Calculated properties

r²SCAN run on BaVS3 [Cc] finished: effective density of valence states at 300 K = 1.9e+20 per cm³, distance to the next valence band of its spin = 0.00 eV, distance to the valence top of the other spin = 0.77 eV
r²SCAN run on InScO3 (10-14) surface [R-3, #148], O-terminated, with 2 O beneath, from the bulk band edges finished: surface electron affinity = 3.58 eV